First-principles data

Y6WO12 (R-3), C on O's site, site 18f at 0.04 0.18 0.89 by r2SCAN with HSE06 band edges (remark: further charges may be stable) → full width at half maximum of the emission band at room temperature for hole capture at charge -2 0.61 eV
C20H26N4 (P-1) by r2SCAN+rVV10 → hull distance 154 meV/atom, cohesive energy 4.73 eV atom⁻¹, calculated density 1.28 g/cc
zinc-blende gallium arsenide (No. 216), Co<sub>i</sub>, in the growth that favours it most by r2SCAN with HSE06 band edges (remark: further charges may be stable) → formation energy with the Fermi level at midgap 1.93 eV
SmPtP (P-6m2) by r2SCAN meta-GGA (remark: metallic, and in good metals electrons carry most of the heat) → electronic heat conductivity λ<sub>e</sub> at room temperature by the Wiedemann–Franz–Lorenz law 20 W m⁻¹ K⁻¹, B/G 2.51, speed of sound (longitudinal) 4.42 km s⁻¹, transverse speed of sound 2.25 km s⁻¹, v<sub>m</sub> 2.52 km s⁻¹, θ<sub>D</sub> 278 K, minimum phonon thermal conductivity 0.68 W m⁻¹ K⁻¹